First-principles data

Ti2VNiIr2Al2 (P-4m2); r²SCAN; unsigned quadrupole coupling constant (QCC) of V 0.483 MHz; highest zero-field quadrupole resonance frequency of the V nuclei 0.103 MHz; principal EFG component Vzz at the Ni site -0.20 ×10²¹ V/m²; unsigned quadrupole coupling constant (QCC) of Ni 0.785 MHz; highest zero-field quadrupole resonance frequency of the Ni nuclei 0.420 MHz
Mg3Au3Al2 (P63/mcm); r²SCAN; Drude plasma frequency 5.08 eV; root mean square (RMS) electron velocity on the Fermi surface 7.54 ×10⁵ m/s; electrical resistivity times electron MFP 15.3 ×10⁻¹⁶ Ω m²; lowest plasma frequency ωp 4.94 eV; largest principal plasma frequency 5.37 eV; best-axis ρλ 13.6 ×10⁻¹⁶ Ω m²
ordered Ge0.5Si0.5S2 (I-4), P substitutional on Si, under the most favorable growth conditions for the defect; r2SCAN with HSE06 band edges (remark: further charges may be stable); E_form (EF at midgap) 0.31 eV
KNaFeAlO4 (P41); r2SCAN+U; largest atomic magnetic moment 3.71 μ_B; volume magnetization μ0M 0.00 T; E(lowest non-FM order) − E(FM) -175 meV per magnetic atom
LaMoMnSi2 (I-4m2); r2SCAN+SOC; orbital contribution to the Mo magnetic moment with spins oriented along the c axis -0.031 μ_B
a-Nb2O5–SiO2–TeO2 (21.2 mol% Nb2O5, 8.5 mol% SiO2, 70.3 mol% TeO2); r2SCAN+rVV10 (remark: a learned potential made the glass); harmonic specific heat at 500 K 0.489 kJ/(kg K); harmonic specific heat at 600 K 0.506 kJ/(kg K)
ordered Mg0.5Hg0.5O (R-3m), under 8 GPa pressure; PBEsol; lowest zone-center optical phonon frequency (negative if imaginary) 124.9 cm-1
TaNbRh2Sn2 (Pm); r2SCAN+SOC; energy separation of the spin-split valence bands 6 meV; SOC-induced conduction-band spin splitting 0.00 meV